Calculated properties

Crystal  Symmetry  System  Functional  Remark  Result
tetragonal BaZrO3 (100) surface  I4/mcm  terminated by O over BaZrO, from the bulk band edges  HSE06  -  surface ionization energy 6.96 eV
monoclinic GeS2 (001) surface  P2_1/c  -  r2SCAN  -  surface ionization energy 6.79 eV
rhombohedral Bi2SeS2 (0001) surface  R-3m  -  r2SCAN+rVV10  -  surface ionization energy 6.40 eV
monoclinic Ba2CN2Br2 (010) surface  C2/m  thickness t = 4.6 Å  r2SCAN  -  surface ionization energy 5.12 eV
β-Ge3N4  P63/m  (0001) surface, ending in Ge3N4 over Ge3N4, from the bulk band edges  r2SCAN  -  surface ionization energy 6.27 eV
monoclinic HgZn2SSe2 (010) surface  Cm  thickness t = 6.0 Å  r2SCAN  -  surface ionization energy 5.89 eV
triclinic Ba2Ru7O18 (010) surface  P-1  terminated by RuO2 over O, from the bulk band edges  r2SCAN  -  surface ionization energy 5.79 eV
cubic ZrCoBi (111) surface  F-43m  terminated by Bi over Co, from the bulk band edges  r2SCAN  -  surface ionization energy 4.84 eV
cubic GeTe (110) surface  Fm-3m  terminated by a half-occupied layer of GeTe over GeTe, from the bulk band edges  HSE06  -  surface ionization energy 4.43 eV
orthorhombic TeF4 (100) surface  P2_12_12_1  terminated by F over F and TeF, from the bulk band edges  HSE06  -  surface ionization energy 8.78 eV
HBiSe2O6  -  sheet  PBEsol  doubtful  ionization energy 6.17 eV
InGa5TeSe5  -  neutral indium-on-gallium antisite defect (In_Ga) (site 1 of 5) in a sheet, periodic cell with 36 atoms  HSE06  doubtful  ionization energy 6.01 eV
cubic ordered Sn0.5Si0.5F3 (111) surface  Fm-3m  terminated by a half-occupied layer of Sn over 3 F, from the bulk band edges  r2SCAN  -  surface ionization energy 7.54 eV
MgCdTe2  R3m  (10-14) surface, ending in half a plane of MgCd over 2 Te, from the bulk band edges  HSE06  -  surface ionization energy 6.31 eV
NaTaBr6  C2/m  sheet, 2 layers  rVV10  -  surface ionization energy 6.99 eV
monoclinic MgCd5Te6 (010) surface  Cm  thickness t = 6.9 Å  r2SCAN+D3(BJ)-ATM  -  surface ionization energy 5.63 eV